* HfPbGe$_{2}$O$_{8}$ [Pmmm]: r²SCAN computed smallest direct gap 1.079 eV
* ordered Hf$_{0.75}$Zr$_{0.25}$S$_{2}$ [P-3m1]: DD-PBE0 computed smallest direct gap 1.864 eV